Computed values

When orthorhombic Pt$_{7}$LiCu$_{4}$ (Pmm2, orthorhombic) is calculated with SevenNet-0 (machine-learned potential), the VRH shear modulus G is 39.96 GPa, the VRH Young's modulus is 110.7 GPa, the Poisson's ratio from the Hill-averaged bulk and shear moduli is 0.386, the polycrystalline longitudinal sound velocity is 3.700 km s⁻¹, the speed of sound (shear waves, polycrystal) is 1.596 km s⁻¹ and the Θ$_{D}$ (elastic) is 220.9 K.
When Ge substituting for Al ($\mathrm{Ge_{Al}}$) in tetragonal SrTiPt$_{2}$Al (I$\bar{4}$m2, tetragonal) (sublattice concentration 1/5) is calculated with OFR2 (remark: doubtful: it includes the strain energy of another functional's geometry), the energy of substitution is 0.43 eV.